Li2MnS4Sn (Pc) | GGA-PBE | density ρ: 2.93 g/cc | E_compound − E_competing phases: -6 meV per atom | cohesion energy: 3.67 eV/atom; vs measured: density = 2.981 g/cm³ (β, monoclinic, calculated from X-ray cell)
SrOsO5 (P21/c) | r²SCAN+rVV10 | density ρ: 5.88 g/cc | E_compound − E_competing phases: 27 meV per atom | cohesion energy: 5.27 eV/atom
HO3P (P21) | r²SCAN+D4 | density ρ: 2.45 g/cc; vs measured: HO3P (phase not stated): density = 2.17 g/cm³
CdF12Ge2K2 (P-4) | r²SCAN | density ρ: 3.54 g/cc | cohesion energy: 4.04 eV/atom
TiFeCoSi (F-43m) | r²SCAN | density ρ: 6.83 g/cc | E_compound − E_competing phases: 37 meV per atom | cohesion energy: 5.25 eV/atom | N(EF): 0.26 per eV per atom
K2PtC2 (P-3m1) | r²SCAN | density ρ: 4.16 g/cc | E_compound − E_competing phases: -56 meV per atom | cohesion energy: 4.70 eV/atom
Co4P2Zr (P42/mnm), spin-restricted | r²SCAN | density ρ: 7.87 g/cc | cohesion energy: 5.12 eV/atom | N(EF): 1.22 per eV per atom
KNbO8P2 (C2/m) | r²SCAN | density ρ: 2.97 g/cc | E_compound − E_competing phases: -3 meV per atom | cohesion energy: 5.66 eV/atom
MgRa2 (I4/mmm) | r²SCAN | density ρ: 4.76 g/cc | E_compound − E_competing phases: 35 meV per atom | cohesion energy: 1.52 eV/atom | N(EF): 0.97 per eV per atom
Ho2CuGe4O12 (P-1) | r²SCAN | density ρ: 5.86 g/cc | E_compound − E_competing phases: 27 meV per atom
GeTaS3 (P21/m) | r²SCAN+rVV10 | density ρ: 5.69 g/cc | E_compound − E_competing phases: 47 meV per atom | cohesion energy: 5.13 eV/atom | N(EF): 0.37 per eV per atom
S4SnYb2 (Cmmm) | r²SCAN | density ρ: 5.77 g/cc | E_compound − E_competing phases: 17 meV per atom | cohesion energy: 4.36 eV/atom | N(EF): 1.39 per eV per atom
K2SnF6 (Fm-3m) | r²SCAN+U | density ρ: 3.45 g/cc
Sc2TiO5 (Cmcm) | r²SCAN | density ρ: 3.62 g/cc | cohesion energy: 7.02 eV/atom
Co2MoRu (P4/mmm) | GGA-PBEsol | density ρ: 10.85 g/cc | mean nearest-neighbour (NN) spacing: 2.564 Å | lattice parameter along the a axis: 3.626 Å | cell length c: 3.668 Å | average of the 12 shortest interatomic distances from the Mo site: 2.574 Å
SrLaRh4 (F-43m) | r²SCAN | density ρ: 9.39 g/cc | E_compound − E_competing phases: -3 meV per atom | cohesion energy: 5.09 eV/atom | N(EF): 0.73 per eV per atom
purple gold (AuAl2) | GGA-PBEsol | density ρ: 7.715 g/cc | mean nearest-neighbour (NN) spacing: 2.598 Å | lattice parameter along the a axis: 6.000 Å | average of the 4 shortest interatomic distances from the Al site: 2.598 Å; vs measured: density = 7.5 g/cm³ (C1), a = 6 Å (face-centred cubic)
LaI3 (I4/m) | r²SCAN | density ρ: 4.11 g/cc | E_compound − E_competing phases: 30 meV per atom | cohesion energy: 3.67 eV/atom; vs measured: LaI3 (Cmcm): cohesive energy = 3.67 eV per atom (heats of formation); LaI3 (orthorhombic, Cmcm): density = 5.6 g/cm³ (298 K)
LiO6OsW (R3) | r²SCAN | density ρ: 7.91 g/cc | E_compound − E_competing phases: 38 meV per atom | cohesion energy: 5.69 eV/atom | N(EF): 0.15 per eV per atom
cesium dibromoiodide (R-3m) | r²SCAN | density ρ: 4.27 g/cc | E_compound − E_competing phases: -39 meV per atom | cohesion energy: 2.27 eV/atom; vs measured: CsIBr2 (Pnma): density = 4.25 g/cm³
BaHg3Sr2 (P-3m1) | GGA-PBEsol | density ρ: 8.023 g/cc | mean nearest-neighbour (NN) spacing: 3.392 Å | lattice parameter along the a axis: 5.638 Å | cell length c: 6.874 Å | average distance between Sr and its 8 nearest neighbours: 3.441 Å | average distance between Ba and its 8 nearest neighbours: 3.461 Å
neptunium tetrachloride (I41/amd) | r²SCAN+rVV10 | density ρ: 4.92 g/cc | E_compound − E_competing phases: -67 meV per atom | cohesion energy: 4.21 eV/atom; vs measured: density = 4.92 g/cm³
Sr2RhH5 (P4/nmm) | r²SCAN | density ρ: 4.27 g/cc | E_compound − E_competing phases: -15 meV per atom | cohesion energy: 3.26 eV/atom; vs measured: Sr2RhH5 (fluorite-type metal lattice, Fm-3m): density = 4.2 g/cm³
HLiPd (P4/mmm) | r²SCAN | density ρ: 6.34 g/cc | E_compound − E_competing phases: -6 meV per atom | cohesion energy: 3.09 eV/atom | N(EF): 0.17 per eV per atom